| compound | symmetry | functional | conventional cell volume (Z = 1) [Å³] |
|---|---|---|---|
| BaSc₂ZrO₆ | #123 | SevenNet-0+D3(BJ) (machine-learned potential) | 129.9 |